HSE06 run on bismuth gold oxide Bi₆AuO₁₂ (No. 148) finished: calculated gap of one spin = 2.01 eV